orthorhombic VNCl (Cmmm) was studied in DFT (PBE), where its unit cell volume equals 166.1 Å³, its number of formula units Z equals 4 and its volume per atom equals 13.84 Å³. antiperovskite Rb3AuO (Pm-3m) was studied in MACE-MPA-0 (machine-learned potential), where its unit cell volume (5 atoms) equals 170.4 Å³ and its volume per atom equals 34.08 Å³. Cs3OCl (Pnma) was studied in DFT (PBE), where its cell volume V (20 atoms) equals 736.8 Å³. cubic Ta3As (Pm-3n) was studied in revTPSS, where its cell volume equals 133.1 Å³ and its number of atoms in the cell equals 8. Within r²SCAN-L, zinc-blende BeS (F-43m) is found to have a volume of the conventional unit cell (8 atoms) of 115.0 Å³ and a volume per atom of 14.38 Å³. SrTi2SnS6 (P4/mmm) was studied in MACE-MPA-0 (machine-learned potential), where its volume of the conventional unit cell equals 214.7 Å³ and its number of formula units Z equals 1. cubic RhPdAs (F-43m) was studied in AM05, where its volume of the conventional unit cell (12 atoms) equals 188.1 Å³. Within r2SCAN meta-GGA, orthorhombic Co3Ir (Pmmn) is found to have a cell volume (Z = 2) of 94.24 Å³ and a volume per atom of 11.78 Å³.